Simulation summary

DFT-PBEsol gives Tb$_2$Mg$_3$Ni$_3$ [No. 65] a cell volume V of 309.3 Å³ and a number of formula units Z of 2.
PET-OMat-S (machine-learned potential) gives NaSn2Te3 [Immm] a cell volume V (12 atoms) of 382.2 Å³ and a volume per atom of 31.85 Å³.
DFT-r2SCAN predicts that Na8HfMo6O24 [P21/c] has a cell volume V of 1152 Å³, a number of atoms in the cell of 78 and a volume per atom of 14.77 Å³.
r2SCAN+rVV10 gives TlAgHg$_2$S$_4$ [No. 121] a cell volume V (16 atoms) of 407.0 Å³.
DFT-PBEsol predicts that Ga$_6$S$_7$ [No. 11] has a cell volume V (Z = 2) of 479.1 Å³.
SevenNet-0 (machine-learned potential) gives Ni$_7$PtSn$_8$ [No. 164] a cell volume V of 287.7 Å³ and a number of atoms in the cell of 16.
DFT (LDA) gives Ni$_2$PAsSe$_6$ [No. 8] a cell volume V (Z = 2) of 396.5 Å³ and a volume per atom of 19.82 Å³.
DFT-PBEsol predicts that Hf$_2$CrZn [No. 123] has a cell volume V (Z = 1) of 66.94 Å³.
DFT-PBEsol predicts that aphthitalite (K$_{1.5}$Na$_{0.5}$SO$_4$) has a cell volume V of 202.9 Å³ and a number of atoms in the cell of 14.
DFT-PBEsol predicts that K$_2$PtI$_4$ [No. 123] has a cell volume V (7 atoms) of 287.2 Å³ and a volume per atom of 41.02 Å³.
DFT-HSE06 predicts that Y3Ge6N11 [P4bm] has a cell volume V of 538.4 Å³, a number of formula units Z of 2 and a volume per atom of 13.46 Å³.
r2SCAN+rVV10 gives Cs$_2$(OH)I [No. 11] a cell volume V (10 atoms) of 333.6 Å³.